First-principles data

Crystal & Symmetry & Method & Remark & Result \\
\hline
thallium indium sulfide TlIn$_3$S$_3$ & Pnnm, orthorhombic & r²SCAN+rVV10 & - & magnetic moment 0.00 μB per formula unit \\
BaSr2NiS3O & C2/c & HSE06 & another spin order may be lower & magnetic moment per formula unit 2.0 μB \\
KLi2UCl6 & C2/c & r²SCAN+U & - & total magnetic moment 3.0 μB per formula unit \\
Mg5Si3 & P63/mcm & r2SCAN & - & total magnetic moment per formula unit 0.00 μB \\
AgCu$_2$SbS$_4$ & I-4, tetragonal & r²SCAN+rVV10 & - & total magnetic moment 0.00 μB/formula unit \\
titanium tin oxide Ti$_2$Sn$_3$O$_{10}$ & Cmm2, orthorhombic & HSE06 & - & total magnetization 0.00 μB per formula unit \\
sodium nickel oxide Na$_3$NiO$_3$ & P-1, triclinic & r²SCAN+U & - & magnetic moment 0.00 μB/formula unit \\
intermetallic FeCu$_4$In & F-43m, cubic & GAM & not the ground state & total magnetic moment 3.36 μB per formula unit \\
barium copper scandium sulfide BaCuScS$_3$ & Cmcm, orthorhombic & r2SCAN & - & net moment 0.00 μB/formula unit \\
L12-ordered AuNi$_3$ & - & LAK & another spin order may be lower & net magnetic moment 2.41 μB/formula unit \\
niobium vanadium oxide Nb$_3$V$_2$O$_8$ & P-1, triclinic & r2SCAN & the magnetic order is undecided & total spin moment 1.00 μB per formula unit \\
palladium beryllium silicide Pd$_4$Be$_3$Si & R3, rhombohedral & r2SCAN & - & total magnetization 0.00 μB per formula unit \\
Y$_2$(O$_2$)$_3$ & P-1, triclinic & r2SCAN & - & total magnetic moment 0.00 μB/formula unit \\
potassium vanadium hydride KVH$_3$ & Pm-3m, cubic & RPBE & - & net magnetic moment per f.u. 0.00 Bohr magnetons \\
europium tin chloride Eu$_2$SnCl$_6$ & Immm, orthorhombic & r²SCAN+rVV10 & the magnetic order is undecided & net magnetic moment 14.00 μB/formula unit \\
intermetallic CrAgIn$_8$ & Pm-3m, cubic & r2SCAN & - & total spin moment per formula unit 0.00 μB \\